formula & symmetry & method & result \\
\hline
monoclinic MgZnSi$_2$N$_4$ & Pc, no. 7 & MACE-MPA-0 (machine-learned potential) & conventional cell volume 171.9 Å³; number of atoms in the cell 16; volume per atom 10.74 Å³ \\
K2ScNpTe4 & P2/m & r2SCAN+rVV10 & conventional cell volume (8 atoms) 275.5 Å³ \\
Pb3Te4 & R-3m & r2SCAN+rVV10 & conventional cell volume (hexagonal axes, 21 atoms) 715.3 Å³; volume per atom 34.06 Å³ \\
Na2ZnSiSe3S & P-4m2 & r2SCAN+rVV10 & conventional cell volume (Z = 4) 687.4 Å³ \\
orthorhombic Ba$_4$Y$_3$AgAl$_4$O$_{15}$ & Cmc2$_1$, no. 36 & DFT (r2SCAN) & conventional cell volume 1499 Å³; number of formula units Z 4; volume per atom 13.88 Å³ \\
monoclinic K$_3$VO$_3$Se & P2$_1$/m, no. 11 & DFT (r2SCAN) & conventional cell volume 352.0 Å³; number of formula units Z 2 \\
tetragonal SbVO$_4$ & I4$_1$/a, no. 88 & PET-OMAD-S+D3(BJ) (machine-learned potential) & conventional cell volume 279.8 Å³; number of atoms in the cell 24 \\
monoclinic Sr$_2$GeO$_4$ & P2$_1$/m, no. 11 & DFT (r2SCAN) & conventional cell volume (14 atoms) 220.3 Å³; volume per atom 15.73 Å³ \\
tetragonal ordered Cd$_{0.5}$Mg$_{0.5}$Te & I-42d, no. 122 & revPBE+D3(BJ) & conventional cell volume 536.8 Å³; number of atoms in the cell 16; volume per atom 33.55 Å³ \\
tetragonal NaScHgCd & P4mm, no. 99 & DFT (PBEsol) & conventional cell volume (4 atoms) 90.09 Å³ \\
monoclinic InAg$_7$O$_4$ & P2/m, no. 10 & DFT (PBEsol) & conventional cell volume (Z = 1) 211.8 Å³ \\
wurtzite AlSb & P63mc & DFT-LDA & conventional cell volume (Z = 2) 115.1 Å³; volume per atom 28.77 Å³ \\
BaLaCuTiO6 & Pma2 & r2SCAN+U & conventional cell volume (Z = 4) 490.4 Å³; volume per atom 12.26 Å³ \\
monoclinic Rh$_5$Be$_4$Ge & C2/m, no. 12 & DFT (r2SCAN) & conventional cell volume (40 atoms) 449.6 Å³ \\
epsilon-Bi$_2$O$_3$ & - & r2SCAN+D4 & conventional cell volume (20 atoms) 351.6 Å³; volume per atom 17.58 Å³ \\
hexagonal ZrAuGa & P6$_3$/mmc, no. 194 & DFT (r2SCAN) & conventional cell volume (Z = 2) 109.0 Å³; volume per atom 18.17 Å³ \\
Hf3ZrC2N2 & P-6m2 & SevenNet-l3i5 (machine-learned potential) & conventional cell volume 99.47 Å³; number of formula units Z 1 \\
orthorhombic Fe$_5$Al$_3$ & Cmmm, no. 65 & MEAM (force field) & conventional cell volume (16 atoms) 195.8 Å³ \\
orthorhombic HfV$_3$Si$_4$ & Pmm2, no. 25 & DFT (PBE) & conventional cell volume (Z = 1) 115.6 Å³ \\
monoclinic CuNiCoFeO$_4$ & P2/c, no. 13 & r2SCAN+U & conventional cell volume 334.1 Å³; number of atoms in the cell 32; volume per atom 10.44 Å³ \\
orthorhombic CsCoGeO$_4$ & Pna2$_1$, no. 33 & r2SCAN+U & conventional cell volume 503.4 Å³; number of formula units Z 4 \\
mullite-type Bi$_2$Fe$_2$Ga$_2$O$_9$ & - & r2SCAN+U & conventional cell volume 403.2 Å³; number of formula units Z 2 \\
orthorhombic Ti$_3$GaC & Cmcm, no. 63 & hybrid DFT (HSE06) & conventional cell volume (20 atoms) 278.1 Å³ \\
GeMoN2F4 & Amm2 & PET-MAD-S 1.6+D3(BJ) (machine-learned potential) & conventional cell volume 236.8 Å³; number of atoms in the cell 16 \\